Ru$_{6}$TiSi$_{5}$ (space group Cmmm) | r²SCAN+rVV10 with HSE06's edges | electron Schottky barrier in contact with SrTiO$_{3}$(001) from r2SCAN+rVV10 using HSE06 band edges 0.83 eV | p-type Schottky barrier height on SrTiO$_{3}$(001) (r2SCAN+rVV10 with HSE06 band edges) 2.52 eV